Computed values

C11H14N2O2 [C2/c, monoclinic] by r2SCAN+rVV10 => mean Bader basin volume (C) 8.1 Å³, mean Bader basin volume (H) 5.7 Å³, mean Bader basin volume (O) 17.0 Å³, mean Bader basin volume (N) 21.5 Å³
Sc4RuPd [P4/mmm] by DFT (r2SCAN) => mean Bader basin volume (Sc) 14.8 Å³, mean Bader basin volume (Ru) 29.8 Å³, mean Bader basin volume (Pd) 29.4 Å³
Ta4Co2N [Fd-3m, cubic] by DFT (r2SCAN) => mean Bader basin volume (Ta) 14.6 Å³, mean Bader basin volume (Co) 14.0 Å³, mean Bader basin volume (N) 9.9 Å³
Sc2V4Al3C3 [C2/c] by DFT (r2SCAN) => mean Bader basin volume (Sc) 10.7 Å³, mean Bader basin volume (V) 10.4 Å³, mean Bader basin volume (Al) 19.8 Å³, mean Bader basin volume (C) 12.2 Å³